RbLiSnSb2 in I-4m2 by r2SCAN+rVV10 -> ΔH_f -0.46 eV per atom
NiAuIn4 in P4/mmm by PBEsol -> ΔH_f -0.20 eV per atom